Simulation summary

compound & symmetry & theory & optical reflectivity R at 450 nm [%] & optical reflectivity R at 550 nm [%] & optical reflectivity R at 633 nm [%] & optical reflectivity R at 650 nm [%] \\
\hline
BaCuAgGe2 & #119 & r²SCAN & 45 & 40 & 44 & 43 \\
HfP2 & #129 & r²SCAN & 52 & 57 & 51 & 50 \\
Pd6Cu5Ge & #71 & r²SCAN & 52 & 59 & 64 & 65 \\
La3PdAu2Hg2In & #38 & r²SCAN & 46 & 53 & 61 & 63 \\
Sc6As3P2Se & #12 & r²SCAN & 38 & 40 & 39 & 38 \\
YSc3Cu4 & P4/mmm & r²SCAN & 29 & 41 & 46 & 47 \\
NbW5Mo2 & I4/mmm & r²SCAN & 55 & 57 & 59 & 59 \\
Tm5Ir3 & #193 & r²SCAN & 53 & 52 & 60 & 60 \\
Co2NiPdN & #123 & r²SCAN & 44 & 51 & 54 & 53 \\
Ti2Nb6Rh & #12 & r²SCAN & 58 & 65 & 66 & 66 \\
CaMnCoP2 & #119 & r²SCAN & 37 & 44 & 47 & 47 \\
AuSc6Se3S2 & #12 & r²SCAN & 36 & 47 & 55 & 57 \\
Ca2GaSi3 & #69 & r²SCAN & 36 & 24 & 44 & 49 \\
La3Ru3Al & Cmcm & r²SCAN & 58 & 58 & 58 & 58 \\
SrMgCuSi2 & #119 & r²SCAN & 44 & 41 & 43 & 43 \\
Ca2LaZn2 & #127 & r²SCAN & 50 & 61 & 64 & 63 \\
SrPd5 & #191 & r²SCAN & 57 & 60 & 62 & 63 \\
SrPtAu11 & #12 & r²SCAN & 49 & 56 & 62 & 63 \\
NbMn2Ga5 & #139 & r²SCAN & 52 & 53 & 55 & 56 \\
Fe6GaSi & #123 & r²SCAN & 52 & 52 & 53 & 53 \\
CaMgAuAl & #38 & r²SCAN & 59 & 55 & 54 & 54 \\
Pd2ZnIn & #123 & r²SCAN & 40 & 44 & 59 & 62 \\
Cu3RuS4 & #121 & r²SCAN & 50 & 62 & 66 & 66 \\
Hf2TaInC2 & P63/mmc & r²SCAN & 47 & 55 & 54 & 54 \\